First-principles data

According to r2SCAN with spin–orbit coupling, tetragonal Mn2ZrS4 (manganese zirconium sulfide) in P4_122 has a magnetocrystalline anisotropy coefficient of 0.018 MJ/m³ and a MAE of 0.0082 meV per magnetic atom. At the r2SCAN with spin–orbit coupling level, cubic V6PtAs (vanadium platinum arsenide) in Pm-3 shows a magnetocrystalline anisotropy coefficient of 0.14 MJ/m³ and a MAE of 0.048 meV per magnetic atom. According to r2SCAN with spin–orbit coupling, cubic intermetallic TiCoIrAl in F-43m has a magnetocrystalline anisotropy coefficient of 0.93 MJ/m³ and a MAE of 0.31 meV per magnetic atom. At the r2SCAN with spin–orbit coupling level, orthorhombic Li2CoGaF8 (lithium cobalt gallium fluoride) in Cmmm shows a magnetocrystalline anisotropy coefficient of 1.49 MJ/m³ and a MAE of 1.2 meV per magnetic atom. According to r2SCAN with spin–orbit coupling, tetragonal intermetallic Mn2CoIr in I-4m2 has a magnetocrystalline anisotropy coefficient of 4.80 MJ/m³, a MAE of 0.52 meV per magnetic atom, a magnetocrystalline anisotropy field μ₀H_A of 26 T, a κ (magnetic hardness) of 5.35, a theoretical limit of the magnetic energy product (BH)_max of 42 kJ/m³ and a spin magnetization μ₀M of 0.46 T. According to r2SCAN with spin–orbit coupling, MoMnGe in I4/mmm has a magnetocrystalline anisotropy coefficient of -2.27 MJ/m³ and a MAE of -0.62 meV per magnetic atom. At the r2SCAN with spin–orbit coupling level, trigonal K3NaCr2Cl9 (potassium sodium chromium chloride) in P-3m1 shows a magnetocrystalline anisotropy coefficient of 0.13 MJ/m³, a MAE of 0.15 meV per magnetic atom, a magnetocrystalline anisotropy field μ₀H_A of 1.5 T, a κ (magnetic hardness) of 1.81, a theoretical limit of the magnetic energy product (BH)_max of 10 kJ/m³ and a spin magnetization μ₀M of 0.22 T. According to r2SCAN with spin–orbit coupling, monoclinic MnPd4Sb (manganese palladium antimonide) in C2/m has a magnetocrystalline anisotropy coefficient of 0.075 MJ/m³, a MAE of 0.045 meV per magnetic atom, a magnetocrystalline anisotropy field μ₀H_A of 0.35 T, a κ (magnetic hardness) of 0.57, a theoretical limit of the magnetic energy product (BH)_max of 57 kJ/m³ and a spin magnetization μ₀M of 0.54 T. At the r2SCAN with spin–orbit coupling level, tetragonal BaFe2Se4 (barium iron selenide) in I4/m shows a magnetocrystalline anisotropy coefficient of -0.38 MJ/m³ and a MAE of -0.22 meV per magnetic atom. At the r2SCAN with spin–orbit coupling level, tetragonal intermetallic LaMnGa6 in P4/mmm shows a magnetocrystalline anisotropy coefficient of -0.56 MJ/m³, a MAE of -0.53 meV per magnetic atom and a spin magnetization μ₀M of 0.23 T. According to r2SCAN with spin–orbit coupling, Mn4GaGeC2 in P-6m2 has a magnetocrystalline anisotropy coefficient of -0.42 MJ/m³, a MAE of -0.060 meV per magnetic atom and a spin magnetization μ₀M of 0.61 T. According to r2SCAN with spin–orbit coupling, trigonal Nb3CrGa2C2 (niobium chromium gallium carbide) in P3m1 has a magnetocrystalline anisotropy coefficient of -0.27 MJ/m³, a MAE of -0.19 meV per magnetic atom and a spin magnetization μ₀M of 0.23 T. According to r2SCAN with spin–orbit coupling, orthorhombic intermetallic VCrNiIr in Pmmm has a magnetocrystalline anisotropy coefficient of 2.04 MJ/m³, a MAE of 0.32 meV per magnetic atom, a κ (magnetic hardness) of 4.88, a theoretical limit of the magnetic energy product (BH)_max of 21 kJ/m³ and a spin magnetization μ₀M of 0.33 T. At the r2SCAN with spin–orbit coupling level, monoclinic MgMn2Si4O12 in C2 shows a magnetocrystalline anisotropy coefficient of 1.10 MJ/m³ and a MAE of 0.71 meV per magnetic atom. At the r2SCAN with spin–orbit coupling level, rhombohedral AgNb3VS8 (silver niobium vanadium sulfide) in R3m shows a magnetocrystalline anisotropy coefficient of -0.36 MJ/m³, a MAE of -0.27 meV per magnetic atom and a spin magnetization μ₀M of 0.09 T. According to r2SCAN with spin–orbit coupling, monoclinic intermetallic Ni3Rh2Ir2 in C2/m has a magnetocrystalline anisotropy coefficient of 2.71 MJ/m³, a MAE of 0.50 meV per magnetic atom, a κ (magnetic hardness) of 5.08, a theoretical limit of the magnetic energy product (BH)_max of 26 kJ/m³ and a spin magnetization μ₀M of 0.36 T. According to r2SCAN with spin–orbit coupling, orthorhombic intermetallic V2Ga in Cmcm has a magnetocrystalline anisotropy coefficient of 0.080 MJ/m³ and a MAE of 0.021 meV per magnetic atom. At the r2SCAN with spin–orbit coupling level, Ti2Ni9Ru in P4/mmm shows a magnetocrystalline anisotropy coefficient of 0.97 MJ/m³ and a MAE of 0.42 meV per magnetic atom.